Computed values

## Y6NbSe12 (yttrium niobium selenide) (R-3, #148)
MVS results
calculated bandgap energy: 0.00 eV